Computed values

PBEsol predicts that cerium sulfide iodide (CeSI) (Pbca) has a calculated band gap of 0.00 eV.

PET-OMat-S (machine-learned potential) gives Y2Ag2In3 (C2/m) a lowest optical phonon at the zone centre (negative if imaginary) of 55.83 cm⁻¹.

optB88-vdW gives BiGaCl6 (R-3) (remark: doubtful: it includes the strain energy of another functional's geometry) a formation energy of -1.17 eV/atom.

r²SCAN+rVV10 predicts that Th4Ge3Bi (R-3m) has a magnetic moment of 0.00 μB/atom.

PBEsol predicts that the (10-11) face of Sc4Ir2Rh (R-3m) (7.6 Å thick film) has a surface energy of 1.81 J/m2.

r2SCAN predicts that the (101) face of Ni4FeS4 (I-42m) (S-terminated, with Ni, S and NiFe beneath) has a work function of 5.50 eV.

r2SCAN predicts that MnP-type iron arsenide has a density of 7.75 g/cm³, an energy above competing phases of 0 meV/atom, a cohesive energy of 3.87 eV/atom and a states at Fermi level of 0.07 per eV per atom. When it is measured, the density is 7.85 g/cm³ (orthorhombic).

r2SCAN predicts that NaAlHfSe4 (C2/m) has a volume of 26.0 Å³/atom.

r²SCAN+rVV10 with HSE06 band edges gives substitutional N on the Se site (N_Se) in Sr5SeS4 (C2/m) a unpaired electrons (charge +1) of 2, a unpaired electrons (charge 0) of 1 and a unpaired electrons (charge -1) of 0.00.

r2SCAN predicts that L10 MnPd (P4/mmm) has an elastic constant (C11) of 238 GPa, an elastic constant (C12) of 56.5 GPa, an elastic constant (C13) of 123 GPa, an elastic constant (C33) of 218 GPa, an elastic constant (C44) of 102 GPa and an elastic constant (C66) of 58.3 GPa.

AM05 predicts that Ni substituting for Cu in YbPdCu4 (F-43m) (1 in 16) (remark: doubtful: it includes the strain energy of another functional's geometry) has a substitution energy of 0.00 eV.

r2SCAN gives Ni6AlSn (P4/mmm) a field gradient Vzz (Al) of -0.13 ×10²¹ V/m², a field gradient's asymmetry (Al) of 0.00, a quadrupole coupling size (Al) of 0.468 MHz, a highest NQR line (Al) of 0.141 MHz, a field gradient Vzz (Sn) of 3.19 ×10²¹ V/m² and a field gradient's asymmetry (Sn) of 0.00.